First-principles data

r²SCAN run on MgHg₂BeZn₂S₆ (Cm) finished: cell volume = 504.2 Å³, number of formula units Z = 2
r²SCAN+rVV10 run on SrPb₂Bi (P4/mmm) finished: conventional cell volume (Z = 1) = 124.8 Å³
MACE-MPA-0 (machine-learned potential) run on Ta₂Co₃Al (Cmmm) finished: cell volume V = 161.7 Å³, number of formula units Z = 2
GGA-PBEsol run on full-Heusler TiFe₂Ge finished: cell volume V (Z = 4) = 186.4 Å³
r²SCAN run on Pd₃Cu₇ (C2/m) finished: unit cell volume = 251.5 Å³, number of atoms in the cell = 20, volume per atom = 12.57 Å³
r²SCAN run on TiMo₇ (P2/m) finished: unit cell volume = 125.4 Å³, number of formula units Z = 1
HISS run on Ti₃SbO₂ (P-3m1) finished: conventional cell volume = 75.12 Å³, number of atoms in the cell = 6
HISS run on CuCo₂Al₃ (P4/mmm) finished: volume of the conventional unit cell (Z = 1) = 69.69 Å³
revPBE+SOC run on cubic potassium hexachlorotellurate(IV) (Fm-3m) finished: unit cell volume (Z = 4) = 1260 Å³
r²SCAN run on ScHfZnSn (P4mm) finished: cell volume = 80.16 Å³, number of atoms in the cell = 4
GGA-PBEsol run on RuWO₅ (Amm2) finished: unit cell volume (14 atoms) = 178.7 Å³
GGA-PBE run on TbVO4 (I41/amd) finished: unit cell volume (Z = 4) = 330.5 Å³, volume per atom = 13.77 Å³